Computed values

We ran r2SCAN+rVV10 on monoclinic RbCuICl6 (space group C2, monoclinic) and found that its electron effective mass me* along the b direction is 12 m_0 and its electron effective mass m* along a direction tilted 19° from the reciprocal axis a* is 12 m_0.
We ran r2SCAN meta-GGA on monoclinic LiPbPuO5 (space group C2/c, monoclinic) and found that its me* at 10° from the ab-plane normal is 2.3 m_0 and its effective electron mass at 10° to the a direction is 3.1 m_0.